Computed values

compound  space group  theory  total magnetic moment per atom [Bohr magnetons per atom]
Mn2F3  P-31m  r2SCAN+U  0.00